Calculated properties

We ran DFT-r2SCAN on cubic AgF₆InRb₂ in Fm3̄m and found that its ΔEf is -2.61 eV/atom.
When stannite-type AZTS is calculated with HSE06+D3, the ΔEf is -0.47 eV/atom.
We ran DFT-r2SCAN on orthorhombic FeMnZr in Amm2 and found that its ΔEf is -0.14 eV/atom.
When cubic Ag₂H₆LiRh in Fm3̄m is calculated with vdW-DF3-opt1, the ΔEf is -0.02 eV/atom.
We ran r2SCAN+U on Fr3VOF5 in I4mm and found that its ΔEf is -2.95 eV/atom.
When orthorhombic ordered Hf₀.₅Ti₀.₅Ir in Pmma (4 + 4 superlattice) is calculated with DFT-r2SCAN, the ΔEf is -0.98 eV/atom.
When LiZnSH in R-3m is calculated with DFT-HSE06, the ΔEf is -0.69 eV/atom.
When rhombohedral CaLa₂O₆Ti in R3̄ is calculated with AM05 (remark: doubtful: it includes the strain energy of another functional's geometry), the ΔEf is -3.24 eV/atom.
When orthorhombic Hf₃Ru₄Sn in Pmmm is calculated with DFT-r2SCAN, the ΔEf is -0.74 eV/atom.
We ran r2SCAN+rVV10 on tetragonal Br₄Cs₂Se in I4/mmm and found that its ΔEf is -1.24 eV/atom.
We ran DFT-r2SCAN on LaPd2Sb2 in P4/nmm and found that its ΔEf is -0.95 eV/atom.
We ran DFT-r2SCAN on tetragonal HfO₄Sn in P4̄2₁m and found that its ΔEf is -2.79 eV/atom.